When YSc₂Rh (space group Pnma, orthorhombic) is calculated with PBEsol, the density is 5.23 g cm⁻³ and the total DOS at the Fermi energy is 1.29 per eV per atom.
When U₂TaC₂ (space group C2/m, monoclinic) is calculated with r²SCAN, the density is 15.85 g cm⁻³, the ΔE vs. competing phases is 40 meV atom⁻¹, the cohesive energy of the solid is 7.26 eV atom⁻¹ and the total DOS at the Fermi energy is 0.83 per eV per atom.
We ran r²SCAN on YIrSi (space group P6̄m2, hexagonal) and found that its density is 8.63 g cm⁻³, its ΔE vs. competing phases is 117 meV atom⁻¹, its cohesive energy of the solid is 6.33 eV atom⁻¹ and its total DOS at the Fermi energy is 0.75 per eV per atom.
We ran LDA on NbTeSe (space group P63mc) and found that its density is 7.39 g cm⁻³ and its total DOS at the Fermi energy is 0.95 per eV per atom.
We ran r²SCAN on HfRhSi (space group Pnma) and found that its density is 10.97 g cm⁻³, its cohesive energy of the solid is 6.61 eV atom⁻¹ and its total DOS at the Fermi energy is 0.64 per eV per atom.
When Rb₂ThF₆ (space group P6̄2m, hexagonal) is calculated with r²SCAN, the density is 5.49 g cm⁻³ and the cohesive energy of the solid is 5.27 eV atom⁻¹.
When strontium oxyorthosilicate (Sr₃SiO₅) (space group P4/ncc, tetragonal) is calculated with r²SCAN, the density is 4.72 g cm⁻³, the ΔE vs. competing phases is 6 meV atom⁻¹ and the cohesive energy of the solid is 5.91 eV atom⁻¹.
When LaRhCd (space group P6̄2m, hexagonal) is calculated with r²SCAN, the density is 8.56 g cm⁻³, the ΔE vs. competing phases is 28 meV atom⁻¹, the cohesive energy of the solid is 4.11 eV atom⁻¹ and the total DOS at the Fermi energy is 0.51 per eV per atom.
We ran r²SCAN on delafossite silver aluminum oxide (space group R3̄m, rhombohedral) and found that its density is 6.29 g cm⁻³, its ΔE vs. competing phases is -59 meV atom⁻¹ and its cohesive energy of the solid is 5.22 eV atom⁻¹.
When BaFeON (space group I212121) is calculated with r²SCAN+rVV10, the density is 5.87 g cm⁻³, the ΔE vs. competing phases is 133 meV atom⁻¹ and the cohesive energy of the solid is 5.07 eV atom⁻¹.
When TiOF2 (space group P3121) is calculated with PBE, the density is 2.95 g cm⁻³, the ΔE vs. competing phases is -50 meV atom⁻¹ and the cohesive energy of the solid is 5.98 eV atom⁻¹. In the lab, TiOF2 (cubic, Pm-3m) shows a density of 3.09 g/cm³ (X-ray diffraction).
When potassium aluminum tetrafluoride (KAlF₄) (space group Amm2, orthorhombic) is calculated with r²SCAN, the density is 2.84 g cm⁻³, the ΔE vs. competing phases is 14 meV atom⁻¹ and the cohesive energy of the solid is 4.97 eV atom⁻¹.
We ran r²SCAN+rVV10 on BiCdTe₂Br (space group C2/m, monoclinic) and found that its density is 6.79 g cm⁻³, its ΔE vs. competing phases is 60 meV atom⁻¹ and its cohesive energy of the solid is 2.57 eV atom⁻¹.
We ran r²SCAN+rVV10 on Cs₂HgMnCl₆ (space group Fm3̄m, cubic) and found that its density is 4.42 g cm⁻³, its ΔE vs. competing phases is 4 meV atom⁻¹ and its cohesive energy of the solid is 3.13 eV atom⁻¹.
When TiRhAs (space group F4̄3m, cubic) is calculated with r²SCAN, the density is 7.47 g cm⁻³ and the cohesive energy of the solid is 5.34 eV atom⁻¹.
When ThMnSbN (space group P4/nmm, tetragonal) is calculated with r²SCAN+rVV10, the density is 8.37 g cm⁻³, the ΔE vs. competing phases is -101 meV atom⁻¹ and the cohesive energy of the solid is 5.65 eV atom⁻¹.